Crystal  Space group  Theory  Remark  Result
LaYMo$_{2}$N$_{6}$  Pbcn  DFT (r2SCAN)  -  mass per unit volume 5.40 g/cm^3; energy relative to competing phases -18 meV atom⁻¹; E$_{coh}$ 5.93 eV atom⁻¹
Hf$_{35}$TlSn$_{3}$GeC$_{28}$Sb$_{10}$  R3  DFT (r2SCAN)  -  mass per unit volume 10.07 g/cm^3; energy relative to competing phases 25 meV atom⁻¹; E$_{coh}$ 7.00 eV atom⁻¹; DOS(E$_{F}$) 0.17 per eV per atom
Tl$_{2}$GeO$_{3}$  P6$_{3}$/m  DFT (r2SCAN)  -  mass per unit volume 6.78 g/cm^3; energy relative to competing phases 58 meV atom⁻¹; E$_{coh}$ 4.04 eV atom⁻¹
amorphous Al55Hf45 oxynitride with 46% N  -  r²SCAN+rVV10  a learned potential made the glass  mass density ρ$_{m}$ 6.741 g/cm^3; modulus of elasticity 169.315 GPa; mean cation coordination number 4.921; avg. bond length 1.992 Å; ΔE$_{f}$ -2.504 eV atom⁻¹
Co2V2O7  P21/c  r²SCAN+U  -  mass per unit volume 4.28 g/cm^3; energy relative to competing phases -8 meV atom⁻¹
a-Si$_{0.56}$Al$_{0.44}$O$_{0.91}$N$_{0.58}$  -  a learned potential  -  ρ$_{mass}$ 2.782 g/cm^3; atomic number density ρ$_{0}$ 82.978 atoms/nm³; mean cation coordination number 4.120
MnRhZrO5  P21/c  r²SCAN+U  -  mass per unit volume 6.36 g/cm^3; energy relative to competing phases 23 meV atom⁻¹
W4Fe2Ge  I4/mmm  DFT (r2SCAN)  -  mass per unit volume 14.95 g/cm^3; energy relative to competing phases 62 meV atom⁻¹; DOS(E$_{F}$) 0.41 per eV per atom
CoTi$_{2}$S$_{4}$  C2/m  DFT (r2SCAN)  -  mass per unit volume 4.12 g/cm^3; energy relative to competing phases -4 meV atom⁻¹; E$_{coh}$ 5.04 eV atom⁻¹; DOS(E$_{F}$) 0.38 per eV per atom
CaCu$_{9}$Zn$_{4}$  I4/mcm  DFT (r2SCAN)  -  mass per unit volume 7.43 g/cm^3; energy relative to competing phases 14 meV atom⁻¹; E$_{coh}$ 3.19 eV atom⁻¹; DOS(E$_{F}$) 0.33 per eV per atom
Pd5Ag6Sb  P4/mmm  DFT (r2SCAN)  -  mass per unit volume 10.93 g/cm^3; energy relative to competing phases 18 meV atom⁻¹; E$_{coh}$ 3.53 eV atom⁻¹; DOS(E$_{F}$) 0.26 per eV per atom
Sc$_{5}$Co$_{2}$  C2/c  DFT (r2SCAN)  -  mass per unit volume 4.14 g/cm^3; energy relative to competing phases 42 meV atom⁻¹; E$_{coh}$ 4.34 eV atom⁻¹; DOS(E$_{F}$) 1.11 per eV per atom
ordered Cs$_{2}$S$_{0.5}$Se$_{0.5}$  P4/mmm  DFT (r2SCAN)  -  mass per unit volume 3.721 g/cm^3; average nearest-neighbor distance ⟨d$_{NN}$⟩ 3.576 Å; a 5.869 Å; cell parameter along the c axis 8.327 Å; avg. NN distance at the Cs site (10 neighbors) 3.932 Å
PbReF$_{6}$  R$\bar{3}$m  hybrid DFT (HSE06)  -  mass per unit volume 7.401 g/cm^3; average nearest-neighbor distance ⟨d$_{NN}$⟩ 2.049 Å; a 7.354 Å; cell parameter along the c axis 7.292 Å; avg. NN distance at the Pb site (12 neighbors) 2.790 Å
a-(SiO$_{2}$)$_{0.907}$(B$_{2}$O$_{3}$)$_{0.093}$  -  r²SCAN+rVV10  a learned potential made the glass  mass density ρ$_{m}$ 2.191 g/cm^3; modulus of elasticity 54.596 GPa; mean cation coordination number 3.818; avg. bond length 1.585 Å; ΔE$_{f}$ -2.901 eV atom⁻¹
YCo$_{6}$Ga$_{6}$  Immm  DFT (r2SCAN)  -  mass per unit volume 8.00 g/cm^3; energy relative to competing phases -16 meV atom⁻¹; E$_{coh}$ 4.12 eV atom⁻¹; DOS(E$_{F}$) 0.48 per eV per atom